DFT results

| formula | symmetry | method | result |
|---|---|---|---|
| Ti2GaGe | P21/m | r2SCAN meta-GGA | Ti 3d partial density of states at the Fermi level per eV per Ti atom 0.88; Ga 4s partial density of states at the Fermi level per eV per Ga atom 0.003; Ga 4p partial density of states at the Fermi level per eV per Ga atom 0.083; Ge 4s partial density of states at the Fermi level per eV per Ge atom 0.003; Ge 4p partial density of states at the Fermi level per eV per Ge atom 0.052 |
| Al3 Ce1 Cu2 | P6/mmm | r2SCAN meta-GGA | Ce 5d partial density of states at the Fermi level per eV per Ce atom 0.62; Ce 4f partial density of states at the Fermi level per eV per Ce atom 0.68; Cu 3d partial density of states at the Fermi level per eV per Cu atom 0.076; Al 3p partial density of states at the Fermi level per eV per Al atom 0.21 |
| P2 Pt1 Sr2 | C2/m | r2SCAN meta-GGA | Sr 4d partial density of states at the Fermi level per eV per Sr atom 0.17; Pt 5d partial density of states at the Fermi level per eV per Pt atom 0.35; P 3p partial density of states at the Fermi level per eV per P atom 0.30 |
| Cu2 Pt1 Rh1 | C2/m | r2SCAN meta-GGA | Rh 4d partial density of states at the Fermi level per eV per Rh atom 1.76; Pt 5d partial density of states at the Fermi level per eV per Pt atom 0.71; Cu 3d partial density of states at the Fermi level per eV per Cu atom 0.37 |
| Ag5 La5 Zn2 | C2/m | r2SCAN meta-GGA | La 5d partial density of states at the Fermi level per eV per La atom 1.34; La 4f partial density of states at the Fermi level per eV per La atom 0.14; Ag 4d partial density of states at the Fermi level per eV per Ag atom 0.053; Zn 3d partial density of states at the Fermi level per eV per Zn atom 0.008 |
| B4 Mg1 Mo1 | P6/mmm | r2SCAN meta-GGA | Mo 4d partial density of states at the Fermi level per eV per Mo atom 0.50; B 2p partial density of states at the Fermi level per eV per B atom 0.097 |
| Mg24 Tm5 | I-43m | r2SCAN meta-GGA | Tm 5d partial density of states at the Fermi level per eV per Tm atom 1.64 |
| Al1 Au3 Sn2 | Pm | r2SCAN meta-GGA | Au 5d partial density of states at the Fermi level per eV per Au atom 0.11; Al 3p partial density of states at the Fermi level per eV per Al atom 0.34; Sn 5s partial density of states at the Fermi level per eV per Sn atom 0.13; Sn 5p partial density of states at the Fermi level per eV per Sn atom 0.48 |
| B4 Ho1 Ru4 | I41/acd | r2SCAN meta-GGA | Ho 5d partial density of states at the Fermi level per eV per Ho atom 0.55; Ru 4d partial density of states at the Fermi level per eV per Ru atom 1.26; B 2p partial density of states at the Fermi level per eV per B atom 0.22 |
| Pd12Au3Ge | P4/mmm | r2SCAN meta-GGA | Pd 4d partial density of states at the Fermi level per eV per Pd atom 1.09; Au 5d partial density of states at the Fermi level per eV per Au atom 0.18; Ge 4s partial density of states at the Fermi level per eV per Ge atom 0.14; Ge 4p partial density of states at the Fermi level per eV per Ge atom 0.27 |
| Rh6In2Sn3B2 | P-62m | r2SCAN meta-GGA | Rh 4d partial density of states at the Fermi level per eV per Rh atom 0.32; In 5s partial density of states at the Fermi level per eV per In atom 0.024; In 5p partial density of states at the Fermi level per eV per In atom 0.21; Sn 5s partial density of states at the Fermi level per eV per Sn atom 0.046; Sn 5p partial density of states at the Fermi level per eV per Sn atom 0.23; B 2p partial density of states at the Fermi level per eV per B atom 0.15 |
| Ca3Ni4In7 | C2/m | r2SCAN meta-GGA | Ca 3d partial density of states at the Fermi level per eV per Ca atom 0.33; Ni 3d partial density of states at the Fermi level per eV per Ni atom 0.56; In 5s partial density of states at the Fermi level per eV per In atom 0.046; In 5p partial density of states at the Fermi level per eV per In atom 0.40 |
| Zr3Ir2PtAl3 | P-62m | r2SCAN meta-GGA | Zr 4d partial density of states at the Fermi level per eV per Zr atom 0.49; Ir 5d partial density of states at the Fermi level per eV per Ir atom 0.37; Pt 5d partial density of states at the Fermi level per eV per Pt atom 0.14; Al 3p partial density of states at the Fermi level per eV per Al atom 0.31 |
| F8 Hg1 Li2 Rb3 | P-3m1 | r2SCAN meta-GGA | Hg 5d partial density of states at the Fermi level per eV per Hg atom 1.69; F 2p partial density of states at the Fermi level per eV per F atom 0.83 |
| Cu6 Ga1 Si1 | P-6m2 | r2SCAN meta-GGA | Cu 3d partial density of states at the Fermi level per eV per Cu atom 0.12; Ga 4s partial density of states at the Fermi level per eV per Ga atom 0.078; Ga 4p partial density of states at the Fermi level per eV per Ga atom 0.53; Si 3p partial density of states at the Fermi level per eV per Si atom 0.45 |
| CuIn3As2Se2 | P-4m2 | r2SCAN+rVV10 | Cu 3d partial density of states at the Fermi level per eV per Cu atom 0.013; In 5s partial density of states at the Fermi level per eV per In atom 0.00; In 5p partial density of states at the Fermi level per eV per In atom 0.00; As 4s partial density of states at the Fermi level per eV per As atom 0.00; As 4p partial density of states at the Fermi level per eV per As atom 0.003; Se 4p partial density of states at the Fermi level per eV per Se atom 0.005 |
| SrRhO2 | Cmcm | r2SCAN meta-GGA | Sr 4d partial density of states at the Fermi level per eV per Sr atom 0.027; Rh 4d partial density of states at the Fermi level per eV per Rh atom 0.64; O 2p partial density of states at the Fermi level per eV per O atom 0.16 |
| Bi2Cu2ScO4Te2 | I4/mmm | r2SCAN+rVV10 | Bi 6s partial density of states at the Fermi level per eV per Bi atom 0.018; Bi 6p partial density of states at the Fermi level per eV per Bi atom 0.038; Cu 3d partial density of states at the Fermi level per eV per Cu atom 0.18; Sc 3d partial density of states at the Fermi level per eV per Sc atom 0.008; O 2p partial density of states at the Fermi level per eV per O atom 0.017; Te 5s partial density of states at the Fermi level per eV per Te atom 0.015 |
| Sc1 Sr1 Zn4 | P6/mmm | r2SCAN meta-GGA | Sr 4d partial density of states at the Fermi level per eV per Sr atom 0.69; Sc 3d partial density of states at the Fermi level per eV per Sc atom 0.89; Zn 3d partial density of states at the Fermi level per eV per Zn atom 0.006 |
| Co2 Si7 Y3 | Cmmm | r2SCAN meta-GGA | Y 4d partial density of states at the Fermi level per eV per Y atom 0.50; Co 3d partial density of states at the Fermi level per eV per Co atom 0.76; Si 3p partial density of states at the Fermi level per eV per Si atom 0.26 |
| Co1 Ge3 La3 | C2/m | r2SCAN meta-GGA | La 5d partial density of states at the Fermi level per eV per La atom 0.61; La 4f partial density of states at the Fermi level per eV per La atom 0.061; Co 3d partial density of states at the Fermi level per eV per Co atom 0.86; Ge 4s partial density of states at the Fermi level per eV per Ge atom 0.014; Ge 4p partial density of states at the Fermi level per eV per Ge atom 0.20 |
| Np1 Pb2 Rb3 Te6 | C2/m | r2SCAN+rVV10 | Pb 6s partial density of states at the Fermi level per eV per Pb atom 0.28; Pb 6p partial density of states at the Fermi level per eV per Pb atom 0.023; Np 6d partial density of states at the Fermi level per eV per Np atom 0.11; Np 5f partial density of states at the Fermi level per eV per Np atom 0.45; Te 5s partial density of states at the Fermi level per eV per Te atom 0.001; Te 5p partial density of states at the Fermi level per eV per Te atom 0.59 |
| V3AuN | Pm-3m | r2SCAN meta-GGA | V 3d partial density of states at the Fermi level per eV per V atom 1.03; Au 5d partial density of states at the Fermi level per eV per Au atom 0.15; N 2p partial density of states at the Fermi level per eV per N atom 0.16 |
| Ni4 Si1 Y1 | Cmmm | r2SCAN meta-GGA | Y 4d partial density of states at the Fermi level per eV per Y atom 0.43; Ni 3d partial density of states at the Fermi level per eV per Ni atom 0.54; Si 3p partial density of states at the Fermi level per eV per Si atom 0.37 |